DFT results

compound, space group, method, remark, result
amorphous Zn46Sn23In17W14 oxide, -, r2SCAN+rVV10, a learned potential made the glass, vibrational entropy at 300 K 2.66 k_B per atom; phonon zero-point energy 64.4 meV per atom
Au4Fe3, I4/mmm, r2SCAN, -, E above hull 59 meV per atom; atomisation energy per atom 3.90 eV/atom; density of states at the Fermi energy 0.62 per eV per atom; unrenormalized Sommerfeld coefficient γ_0 10.29 mJ/(mol K²); crystallographic density D_x 14.73 g/cm³; formation energy with SOC 0.047 eV/atom
TiSi2C3, P3m1, PET-OMAD-S (machine-learned potential), -, min. optical phonon freq. at Γ (imag. as negative) 124.5 cm⁻¹; direction-averaged CLTE at 300 K 2.379 ×10⁻⁶ K⁻¹; linear thermal expansion coefficient perpendicular to the c axis at 300 K 3.324 ×10⁻⁶ K⁻¹; linear thermal expansion coefficient parallel to the c axis at 300 K 0.489 ×10⁻⁶ K⁻¹; thermodynamic Grüneisen parameter γ_th at 300 K 0.590; constant-pressure heat capacity at 300 K 92.88 J/(mol K)
AlSi2Y2, P4/mbm, r2SCAN, -, E above hull 9 meV per atom; atomisation energy per atom 5.00 eV/atom; density of states at the Fermi energy 0.28 per eV per atom; unrenormalized Sommerfeld coefficient γ_0 3.35 mJ/(mol K²); crystallographic density D_x 4.28 g/cm³